Simulation summary

formula; space group; functional; remark; electron effective mass m* [m₀]
CdTlKSiS4; I222; r2SCAN; doubtful; 0.83
BaThN2; P63/mmc; r2SCAN; -; 0.46